First-principles data

crystal	symmetry	case	method	remark	result
Nb$_{3}$HfO$_{8}$	R$\bar{3}$m	-1% biaxial strain in the (0001) plane	HSE06 hybrid DFT	-	D(E) averaged from about 0.4 eV below to about 0.4 eV above E$_{F}$ 0.663 states/eV per atom
Zr2N2Se	P63/mmc	S on N's site, in the growth that favours it most	r2SCAN with HSE06 band edges	-	defect formation energy with E$_{F}$ halfway between the VBM and CBM 1.29 eV
Pt$_{3}$Sb	I4/mmm	(112) surface plane, terminated by 2 Pt over Pt and, on the other side, terminated by Pt over Sb	r2SCAN meta-GGA	-	γ$_{avg}$ 1.15 J/m²; mean tensile surface stress τ (in-plane average) 2.6 N/m
HfO$_{2}$–largely disordered NiTl interface	-	-	r2SCAN meta-GGA	a learned potential made the glass	workfunction of the detached gate metal 3.859 eV; unrelaxed W$_{sep}$ 0.655 J/m²
amorphous 83.5Ga$_{2}$O$_{3}$–16.5MgO (mol%)	-	-	r2SCAN meta-GGA	a learned potential made the glass	zero-frequency dielectric constant 10.900
PdNi$_{3}$Zr$_{2}$HfAs$_{4}$	Pm	electrons	HSE06 with spin–orbit coupling	-	(S²σ/τ)_max at T = 300 K 0.98 ×10¹⁰ W/(m K² s); (S²σ/τ)_max at T = 600 K 3.3 ×10¹⁰ W/(m K² s); (S²σ/τ)_max at T = 900 K 3.9 ×10¹⁰ W/(m K² s)
V$_{2}$Sc$_{2}$Ge$_{2}$C	I4/mmm	-	r2SCAN meta-GGA	-	V$_{zz}$ at the C nucleus 1.39 ×10²¹ V/m²; EFG asymmetry (C) 0.22
BiSn$_{2}$In	P4/mmm	-	r2SCAN+rVV10	-	ε″ (interband, 3 eV) 13; ε″ (interband, 5 eV) 1.7